First-principles data

At the HSE06 level, the (001) face of orthorhombic perovskite AlScO3 (top layer 2 O, then O, from the bulk band edges) shows a surface electron affinity of 1.08 eV. At the r²SCAN level, Ga3Au8Ba3 (space group C2/m) shows a states at the Fermi level per eV per atom of its element (Ba 5d) of 0.61, a states at the Fermi level per eV per atom of its element (Au 5d) of 0.090, a states at the Fermi level per eV per atom of its element (Ga 4s) of 0.10 and a states at the Fermi level per eV per atom of its element (Ga 4p) of 0.80. At the r²SCAN level, Ga2MnTa6 (space group P-62m) shows an electrons per atom (filled shells, Ga 4p) of 2.5 and a band centre from the Fermi level (filled shells, Ga 4p) of -3.09 eV. According to PBEsol, In2CdZnLi2Se6 (space group P1) has a longitudinal speed of sound in a polycrystal of 3.491 km/s, a transverse speed of sound in a polycrystal of 1.773 km/s and an elastic Debye temperature of 201.0 K. According to r²SCAN+SOC, electron transport in ScLaO2S (space group P4mm) has a highest power factor over relaxation time (with a coefficient of at least 100 microvolt per K, 300 K) of 7.9 ×10¹⁰ W/(m K² s). According to PET-OMAD-S (machine-learned potential), Zn3CaO4 (space group P-43m) has a lowest optical phonon at the zone centre (negative if imaginary) of 129.2 cm⁻¹, a mean lattice thermal conductivity at 300 K of 16.53 W/(m K) and a mean lattice thermal conductivity at 300 K with a single isotope of each element of 17.27 W/(m K). At the r²SCAN level, Cr3Ag2SbS8 (space group R-3m) shows an energy above hull of 0.0 meV/atom, a cohesive energy of 3.72 eV/atom, a density of 4.53 g/cm³ and a formation energy with spin-orbit coupling of -0.694 eV/atom. According to vdW-DF-cx, LaSi5 (space group Immm) (remark: doubtful: it includes the strain energy of another functional's geometry) has a formation energy of -0.25 eV per atom. According to r²SCAN, Zn6AgIrBa2 (space group Fm-3m) has a volume of 23.8 Å³ per atom. At the PBEsol level, CdAuNiSr (space group R3m) (+4.5% biaxial strain in the (11-20) plane) shows a lowest optical phonon at the zone centre (negative if imaginary) of 61.54 cm⁻¹. According to HSE06, SnPb4TeS4 (space group R3m) has a highest vibration at Γ, without the longitudinal shift, in HSE06 of 233 cm⁻¹, a strength of the strongest infrared line in HSE06 of 6336 km/mol per formula unit, a strength per volume of all the infrared lines in HSE06 of 38.16 km/mol per Å³ and a share of the strongest infrared line in the strength of all, in HSE06 of 60 %. According to HSE06, C6H5Ag2BrO5S (space group P2_1/c) has a calculated least direct gap of 3.54 eV and a calculated band gap with spin-orbit coupling of 3.54 eV.